r2SCAN with independent particles and HSE06's gap, where absorption reaches 1 per μm run on Hg2WO4 (P21/c) (remark: by direct transitions alone, 0.19 eV above the indirect gap) finished: photon energy at which the absorption coefficient reaches 1 μm⁻¹ = 3.54 eV